DFT results

CrTiO(PO4) (space group C2/c) by DFT (r2SCAN) -> unit cell volume 363.2 Å³, number of atoms in the cell 32
Al1 C4 W2 Zr1 (space group C2/m, No. 12) by BLYP -> unit cell volume 180.7 Å³, number of atoms in the cell 16
Ta2CoRu5 (space group I4/mmm) by DFT (LDA) -> volume of the unit cell 218.8 Å³, number of atoms in the cell 16
Ag1 Ga2 Pd1 (space group P4/mmm, No. 123) by r2SCAN+SOC -> volume of the conventional unit cell 62.73 Å³, number of atoms in the cell 4
K1 La1 Mg1 Mo1 O6 (space group F-43m, No. 216) by DFT (r2SCAN) -> unit cell volume (Z = 4) 489.2 Å³
Mo1 N2 O2 Sc2 (space group P-6m2, No. 187) by PET-OMat-S (machine-learned potential) -> unit cell volume (7 atoms) 86.81 Å³
Al4 O11 Y4 (space group P1, No. 1) by DFT (r2SCAN) -> unit cell volume 202.9 Å³, number of atoms in the cell 19
TaSn2 (space group I4/mcm) by r2SCAN+SOC -> unit cell volume 267.3 Å³, number of formula units Z 4